Simulation summary

Compound & Space group & Functional & Poisson's ratio (μ) & Crystal density [g/cc] & K [GPa] \\
\hline
LaRhSn5 & P4/mmm & DFT (r2SCAN) & 0.34 & 7.99 & 73.1 \\